formula & space group & functional & result \\
\hline
BiSnPbBaO$_6$ & F$\bar{4}$3m, cubic & r2SCAN-L & volume of the conventional unit cell (40 atoms) 612.7 Å³ \\
GaMo$_4$Se$_8$ & F$\bar{4}$3m, cubic & DFT-PBEsol & unit cell volume (52 atoms) 1050 Å³ \\
Heusler SnRh$_2$Mn & Fm$\bar{3}$m, cubic & SevenNet-0 (machine-learned potential) & cell volume 250.4 Å³; number of formula units Z 4 \\
Pb$_3$HgSe$_2$Te$_2$ & R3m, rhombohedral & DFT-r2SCAN & conventional cell volume (hexagonal axes) 741.7 Å³; number of formula units Z 3 \\